First-principles data

Calculations on SnNiCl6 [No. 163] with r2SCAN+U+rVV10 yield a conduction-band effective mass of 2.00 m0.

Calculations on the (110) surface of Sr2PdAg [Fm-3m] (10.6 Å film) with PET-MAD-S 1.6 (machine-learned potential) yield a surface formation energy of 0.58 J/m².